First-principles data

Formula	Space group	Theory	Remark	Magnetic moment [μB per formula unit]
Ni7O8	Cmmm	r2SCAN+U	-	0.00
Mn₉AgIr₂N₃	#164	PBEsol	another spin order may be lower	27.10
iron platinum (FePt)	#221	rev-vdW-DF2	not the ground state	3.37
CeNi2Al3	P6/mmm	r2SCAN	-	0.00
HfTiN	#65	r2SCAN	-	0.00
TiNiAs2	P-3m1	r2SCAN+rVV10	-	0.00
Mn₃Pd₄	#12	HSE06	not the ground state	14.22
YTiF6	Fm-3m	revTPSS	another spin order may be lower	1.00
Gd₁₀S₁₉	#86	r2SCAN	the magnetic order is undecided	0.00
Na2Mn3O7	P-1	r2SCAN+U	the magnetic order is undecided	9.0
VSCl	C2/m	r2SCAN	-	2.00
Ni₃PtZn₄	#139	r2SCAN	-	0.00
DyAu2Al2	P4/nmm	r2SCAN	4f moments left out	0.00
CONCl	P21	r2SCAN+D4	-	0.00
Mn₂HgC	#166	AM05	another spin order may be lower	4.52
Ba₂PbInTi₂Nb₂O₁₂	#115	r2SCAN	-	0.00
BaCaGe	Pnma	r2SCAN+rVV10	-	0.00
Sr₂Eu₂P₂O	#139	r2SCAN+rVV10	-	13.99
Sc8HfZr2	C2/m	r2SCAN	-	0.00
RuP4	C2221	r2SCAN	-	0.00
elpasolite Cs₂LiLuCl₆	-	r2SCAN	-	0.00
CuBe₃AlO₅	#186	r2SCAN+U	-	0.00
ferroelectric lithium niobate	#161	r2SCAN	-	0.00
C10H8MnO6	C2/c	r2SCAN+rVV10	-	0.00
Sn₄As₃	#166	r2SCAN	-	0.00
Lu₅ScIrO₁₂	#1	PBEsol	another spin order may be lower	3.00
Co₃Ru	#187	mBEEF	other calculations of this phase find no net moment	4.95
FeMn₂F₁₀	#7	PBE+U	another spin order may be lower	12.00
BaRhAs	#198	r2SCAN+rVV10	-	0.00
Cu2ZnCl6	C2/m	optB88-vdW	another spin order may be lower	1.95
BaSrMnO₃(OH)	#4	r2SCAN+rVV10	-	0.00
Fe₂Pd₃Pt₃	#69	HSE06	not the ground state	9.82